Computed values

formula; symmetry; system; method; remark; result
Ag2RhO2F; No. 164; -; SevenNet-0 (machine-learned potential); doubtful: the cell is unstable against strain in DFT; "stiffness matrix element C11 112.1 GPa; stiffness matrix element C12 94.95 GPa; stiffness matrix element C13 70.99 GPa; stiffness matrix element C33 95.22 GPa; stiffness matrix element C44 -34.26 GPa"
V3AuN; No. 65; -; r²SCAN; -; magnetization M 0.00 μB per atom
K2FeCl5·H2O; Pnma; -; r2SCAN+U and HSE06; -; ωLO,max 3524 cm^-1
AuSb5; No. 12; -; r2SCAN+rVV10; -; "width of the hyperbolic frequency range 0.00 eV; interband ε2 averaged over 800–2500 nm 89"
TaMoN; P4/nmm; (110) surface, 10.8 Å film; HSE12s; -; theoretical energy band gap 0.00 eV
CsAgInF6; No. 74; -; r²SCAN; -; magnetization M 0.00 μB per atom
a-(Ta2O5)0.496(Lu2O3)0.185(SiO2)0.319; -; -; r2SCAN+rVV10; "a learned potential made the glass; this method failed its lab check; its conductivities tend to be low"; Allen-Feldman thermal conductivity at 600 K 0.732 W/(m K)
Cs3NbPo4; No. 217; -; r2SCAN shifted to the HSE06 gap + spin-orbit coupling; -; "zero-frequency electronic refractive index 2.52; high-frequency relative permittivity 6.33; 589 nm refractive index 2.73; photon energy hν at the 1 per micron onset of direct absorption 1.24 eV; theoretical onset–gap separation (E_onset − E_gap) 0.00 eV; photon energy hν at the 10 per micron onset of direct absorption 1.85 eV"
Y3Mg2In4; C2/m; -; r²SCAN; -; average volume per atom 25.1 Å³ per atom
YInS2; No. 160; electron carriers; r2SCAN + spin-orbit coupling; The undoped crystal's own electrons and holes change the coefficient by 10 μV/K or more up to 10¹⁸ per cm³ at 900 K, and the second set's often at heavier doping and lower temperature too. Those values hang on the gap, and on giving electrons and holes the same relaxation time. r2SCAN usually makes a gap too narrow. HSE06 gives these bands a gap of 1.46 eV; "S (900 K, doping 1e+18 cm⁻³) -711 uV/K; S (900 K, doping 1e+19 cm⁻³) -556 uV/K; S (900 K, doping 1e+20 cm⁻³) -360 uV/K; S (900 K, doping 1e+21 cm⁻³) -179 uV/K"
Zr4AuGeC2; No. 187; -; r²SCAN; -; "stiffness matrix element C11 255 GPa; stiffness matrix element C12 103 GPa; stiffness matrix element C13 102 GPa; stiffness matrix element C33 258 GPa; stiffness matrix element C44 57.7 GPa"
Hf3V2C4N; No. 160; -; AM05; doubtful: it includes the strain energy of another functional's geometry; formation energy -0.94 eV/atom